Computed values

Q: What does r²SCAN+U give for Li2Cr2B4O9(OH)3 in Pc?
A: The volume of the conventional unit cell (46 atoms) is 338.1 Å³.